Computed values

1. FrVBr₃ (space group No. 194): r2SCAN + spin-orbit coupling m_orb(V) for M ∥ c -0.006 μB, orbital moment μL of V for spins parallel to the a axis -0.004 μB
2. NbCrMnAl (space group No. 216): DFT-HSE06 calculated lowest direct bandgap 0.46 eV
3. Hf2Zr3Si4 (space group P21/c): DFT-r2SCAN hafnium electric field gradient (Vzz) -9.07 ×10²¹ V/m², asymmetry parameter of the electric field gradient at Hf 0.82, Hf quadrupolar coupling constant CQ (absolute value) 739 MHz, frequency of the uppermost Hf NQR line 147 MHz
4. Pd₆Cu₂Sn (space group No. 12): DFT-r2SCAN total DOS at the Fermi energy calculated with SOC 0.40 per eV per atom
5. tungsten diboride (space group No. 166): DFT-r2SCAN tungsten electric field gradient (Vzz) -10.3 ×10²¹ V/m², asymmetry parameter of the electric field gradient at W 0.00
6. Ca₅Ga₆O₁₄ (space group No. 36), O self-interstitial (Oᵢ): r2SCAN with HSE06 band edges number of unpaired electrons (q = +2) 0.00, number of unpaired electrons (q = +1) 1, number of unpaired electrons (q = 0) 0.00, number of unpaired electrons (q = -1) 1, number of unpaired electrons (q = -2) 0.00
7. Mn2SiSe4 (space group Pnma): DFT-r2SCAN Δa/a (%) per 1% ΔV/V 0.38, percentage b-axis strain at 1% volumetric strain 0.40, Δc/c (%) per 1% ΔV/V 0.22
8. HfZrO4 (space group P212121), (110) surface: DFT-r2SCAN γ_surf 1.6 J/m^2